Calculated properties

Ir<sub>2</sub>Ti<sub>3</sub>Zr<sub>3</sub> (R32) was studied in r2SCAN meta-GGA, where its density of states within about 0.2 eV of the Fermi level equals 1.157 states/eV per atom.
Within r2SCAN meta-GGA, AuAg<sub>2</sub>Ca<sub>5</sub> (I4/mcm) is found to have an interband ε2 (3 eV) of 2.9 and an interband ε2 (5 eV) of 3.7.
Al<sub>4</sub>Cu<sub>9</sub>Ca (I4/mcm) was studied in r2SCAN meta-GGA, where its resistivity times mean free path along worst axis equals 15.0 ×10⁻¹⁶ Ω m².
Ba<sub>3</sub>Ge<sub>2</sub>Bi<sub>2</sub> (Immm) was studied in r2SCAN+rVV10, where its nearest neighbours (Ge–Ge) equals 2.56 Å, its nearest neighbours (Ge–Bi) equals 2.97 Å, its nearest neighbours (Ba–Ge) equals 3.38 Å and its nearest neighbours (Ba–Bi) equals 3.67 Å.
Within r2SCAN+rVV10, Pb<sub>2</sub>AgRbBr<sub>6</sub> (R3) is found to have a hole mass (in the ab plane) of 1.6 m_e and a hole mass (along c) of 0.68 m_e.
Within r2SCAN + SOC, n-type carriers in AlGaCu<sub>2</sub>S<sub>4</sub> (I-4) is found to have a highest power factor over relaxation time (300 K) of 3.5 ×10¹⁰ W/(m K² s), a highest power factor over relaxation time (600 K) of 13 ×10¹⁰ W/(m K² s) and a highest power factor over relaxation time (900 K) of 28 ×10¹⁰ W/(m K² s).
S at the P position (S<sub>P</sub>) in beta-CdP<sub>2</sub> (P4<sub>3</sub>2<sub>1</sub>2) (Wyckoff position 8b at (0.02, 0.02, 0.63), most favourable chemical potential limit for the defect) was studied in r2SCAN with HSE06 band edges, where its formation energy with Fermi level in mid gap equals 1.44 eV.
Ga<sub>2</sub>CoFe<sub>5</sub> (P-4m2) was studied in revTPSS, where its energy of formation equals -0.16 eV/atom.
Within r2SCAN meta-GGA, Au<sub>5</sub>RhSc<sub>6</sub> (Cmmm) is found to have a states at the Fermi level per eV per atom of its element (Sc 3d) of 0.69, a states at the Fermi level per eV per atom of its element (Rh 4d) of 0.33 and a states at the Fermi level per eV per atom of its element (Au 5d) of 0.095.
CdLa2MnO6 (R3) (R3 order with 57% unlike pairs) was studied in r2SCAN meta-GGA, where its largest spin moment on one atom equals 2.660 μB and its energy relative to the R-3 order equals 68.29 meV/atom.
K2ZrW3O12 (R-3m) was studied in r2SCAN meta-GGA, where its electrons per atom (filled shells, O 2p) equals 4.9 and its band centre from the valence band top (filled shells, O 2p) equals -2.17 eV.
Within HSE06 hybrid DFT, Al at the Sn position complexed with Ta at the Sn position (Al<sub>Sn</sub>–Ta<sub>Sn</sub>) in cassiterite (SnO<sub>2</sub>) is found to have a transition level above valence band (+1/0) of 0.39 eV and a transition level below conduction band (+1/0) of 2.46 eV.
Within r2SCAN+rVV10, P4/mmm NbRu(101) on R-3m KLaO2(10-14) (remark: this method failed a lab check: work of separation) is found to have a work of separation of 1.31 J/m².
Within rVV10, Cr<sub>2</sub>HgS<sub>4</sub> (Fd-3m) (remark: the same as without the splitting, since it is a metal in rVV10) is found to have a highest phonon at Γ with LO-TO splitting of 366 cm⁻¹.
Within r2SCAN meta-GGA, MnNa<sub>2</sub>Se<sub>3</sub> (C2/m) is found to have a volume of 22.0 Å³/atom.
Within r2SCAN meta-GGA, the (110) Nb<sub>3</sub>B<sub>2</sub> surface (P4/mbm) is found to have a work function of 3.63 eV. Measurements on Nb3B2 (P4/mbm) find a work function of 3.3 eV (thermionic emission).
Ca<sub>5</sub>TeSe<sub>4</sub> (Immm) (at 1.5 GPa) was studied in TPSSh, where its calculated smallest direct gap equals 2.537 eV.
Within r2SCAN + SOC, p-type carriers in SnAgPr (P6<sub>3</sub>mc) (remark: The undoped crystal's own electrons and holes change the coefficient by 10 μV/K or more up to 10²⁰ per cm³ at 300 K, up to 10²⁰ at 600 K and up to 10²⁰ at 900 K, and the second set's often at heavier doping and lower temperature too. Those values, of which some even have their sign reversed, hang on the overlap, and on giving electrons and holes the same relaxation time. r2SCAN can close a real gap. In the DFT code and without spin-orbit coupling, HSE06 gives these bands no gap) is found to have a Seebeck coefficient at 600 K (doping 1e+18 per cm³) of -30 μV/K, a Seebeck coefficient at 600 K (doping 1e+19 per cm³) of -30 μV/K, a Seebeck coefficient at 600 K (doping 1e+20 per cm³) of -25 μV/K and a Seebeck coefficient at 600 K (doping 1e+21 per cm³) of 35 μV/K.
InCoY<sub>4</sub> (C2/c) was studied in r2SCAN meta-GGA, where its states at the Fermi level per eV per atom of its element (Y 4d) equals 0.75, its states at the Fermi level per eV per atom of its element (Co 3d) equals 0.37, its states at the Fermi level per eV per atom of its element (In 5s) equals 0.019 and its states at the Fermi level per eV per atom of its element (In 5p) equals 0.46.
Within r2SCAN meta-GGA, InLa<sub>3</sub>O<sub>3</sub> (C2/m) is found to have a states at the Fermi level of 0.16 per eV per atom.
InCuPdLa (R3m) was studied in r2SCAN meta-GGA, where its electrons per atom (filled shells, La 5d) equals 2.1, its band centre from the Fermi level (filled shells, La 5d) equals -2.26 eV, its electrons per atom (filled shells, La 4f) equals 0.2, its band centre from the Fermi level (filled shells, La 4f) equals -1.98 eV, its electrons per atom (filled shells, Pd 4d) equals 9.3 and its band centre from the Fermi level (filled shells, Pd 4d) equals -3.15 eV.
Mo<sub>2</sub>HfWS<sub>8</sub> (P-6m2) was studied in r2SCAN+D3(BJ)-ATM, where its energy of formation equals -1.13 eV/atom.
Within r2SCAN meta-GGA, Zn<sub>4</sub>Fe (I4/m) is found to have a largest spin moment within a sphere of 2.57 μB.
Within r2SCAN meta-GGA, the (010) surface of Ag2MnCr2S6 (C2/m) (5.1 Å film) (remark: doubtful: the run may have ended in a false, metastable or unconverged electronic or spin state) is found to have a largest spin moment on one atom of 3.400 μB.